According to r2SCAN with spin–orbit coupling, hole transport in LiHoGe (space group P-62m, No. 189) (remark: The undoped crystal's own electrons and holes change the coefficient by 10 μV/K or more up to 10²⁰ per cm³ at 300 K, up to 10²⁰ at 600 K and up to 10²¹ at 900 K, and the second set's often at heavier doping and lower temperature too. Those values, of which some even have their sign reversed, hang on the overlap, and on giving electrons and holes the same relaxation time. r2SCAN can close a real gap. In the DFT code and without spin-orbit coupling, HSE06 gives these bands no gap) has a thermopower S with 1e+18 carriers/cm³ at 300 K of -37 uV/K, a thermopower S with 1e+19 carriers/cm³ at 300 K of -34 uV/K, a thermopower S with 1e+20 carriers/cm³ at 300 K of 19 uV/K and a thermopower S with 1e+21 carriers/cm³ at 300 K of 27 uV/K.